DFT results

## KSrAsO4·8H2O [I41md]
r2SCAN meta-GGA results
CBM effective mass: 0.55 m0